Calculated properties

| Crystal | Symmetry | Method | Conventional cell volume [Å³] | Number of formula units Z | Volume per atom [Å³] |
|---|---|---|---|---|---|
| ZrTiTe4 | P2/m | r2SCAN+D4 | 177.4 | 1 | 29.57 |